Formula, Symmetry, Theory, Result
trigonal MgCdZn2S4, P3m1, WC, cell volume V (8 atoms) 174.1 Å³
orthorhombic Li2HgTe2, Fdd2, r2SCAN+rVV10, cell volume V (Z = 8) 1093 Å³
HfZnAl2, Cmcm, r2SCAN, cell volume V (16 atoms) 266.9 Å³
B2 TiOs, Pm-3m, HSEsol, cell volume V 28.42 Å³; number of formula units Z 1
monoclinic Ba2Ir2Al7In, P2/m, HISS, cell volume V (12 atoms) 261.9 Å³
L21 Ni2HfGa, -, PBE, cell volume V (16 atoms) 225.6 Å³
tetragonal Ag2CuSiS4, I-4, SevenNet-l3i5 (machine-learned potential), cell volume V 328.5 Å³; number of atoms in the cell 16
Rb2LiTcO4, I-4, PBEsol, cell volume V (Z = 2) 263.5 Å³
hexagonal MgZrSe2, P63/mmc, SCAN, cell volume V (Z = 2) 161.0 Å³
hexagonal Sc3Ga4Si2, P-62m, PBEsol, cell volume V 152.2 Å³; number of atoms in the cell 9
tetragonal Pd4Cu3Ge, I4/mmm, PET-MAD-S 1.6 (machine-learned potential), cell volume V 215.9 Å³; number of atoms in the cell 16
orthorhombic zinc indate, Imma, r2SCAN, cell volume V 353.9 Å³; number of formula units Z 4
PbGeSi14, P-42m, PBE, cell volume V (16 atoms) 346.2 Å³; volume per atom 21.64 Å³
monoclinic Bi23AuAl8O48, Pm, r2SCANh, cell volume V 1207 Å³; number of atoms in the cell 80
orthorhombic Nb3C, Cmcm, PET-OMat-S (machine-learned potential), cell volume V 235.0 Å³; number of atoms in the cell 16
monoclinic Fe2O2(TeO3), P21/c, r2SCAN+U, cell volume V (32 atoms) 404.2 Å³
tetragonal ScTaCN, P4/nmm, r2SCAN, cell volume V 89.36 Å³; number of formula units Z 2; volume per atom 11.17 Å³
CdCr2P2O10, Fddd, PBE+U, cell volume V 1334 Å³; number of atoms in the cell 120; volume per atom 11.12 Å³
orthorhombic titanium trialuminide, Fmmm, PET-OMAD-S (machine-learned potential), cell volume V (Z = 4) 249.5 Å³; volume per atom 15.60 Å³
Ni3H2Se, P4/nmm, r2SCAN, cell volume V (12 atoms) 123.8 Å³
cubic indium mononitride, -, r2SCAN, cell volume V (8 atoms) 124.9 Å³
tetragonal Ti4RhAg, P4/mmm, rev-vdW-DF2, cell volume V 97.64 Å³; number of formula units Z 1
hexagonal Y3CuZn3Si2, P-62m, PBEsol, cell volume V 162.9 Å³; number of atoms in the cell 9; volume per atom 18.10 Å³
HfPtSi, Pnma, PBE, cell volume V (Z = 4) 194.8 Å³